Simulation summary

Within r2SCAN meta-GGA, O$_{6}$V$_{5}$ in P3$_{1}$12 is found to have a conventional cell volume (Z = 3) of 333.0 Å³ and a volume per atom of 10.09 Å³.

AlCuSc$_{4}$Te$_{8}$ in P$\bar{4}$2m was studied in HSE06 hybrid DFT, where its conventional cell volume (Z = 1) equals 499.6 Å³ and its volume per atom equals 35.68 Å³.

Al$_{4}$AuGe$_{2}$Sc$_{2}$ in I4/mmm was studied in r2SCAN meta-GGA, where its conventional cell volume equals 327.8 Å³ and its number of atoms in the cell equals 18.

Pb2ZnSnSe4 in R-3m was studied in r2SCAN meta-GGA, where its conventional cell volume (hexagonal axes) equals 624.9 Å³, its number of atoms in the cell equals 24 and its volume per atom equals 26.04 Å³.

Ba$_{2}$HfO$_{6}$Zr in P4/mmm was studied in DFT (PBEsol), where its conventional cell volume equals 144.4 Å³ and its number of formula units Z equals 1.

Within HSE06 hybrid DFT, Al$_{2}$GaHf$_{2}$W in C2/m is found to have a conventional cell volume of 208.0 Å³, a number of atoms in the cell of 12 and a volume per atom of 17.33 Å³.

KTi₂H₂F₁₁ in #2 was studied in r2SCAN meta-GGA, where its conventional cell volume (64 atoms) equals 877.4 Å³.

Ti5Ni3 in Im-3m was studied in PET-OMat-S (machine-learned potential), where its conventional cell volume equals 226.5 Å³ and its number of atoms in the cell equals 16.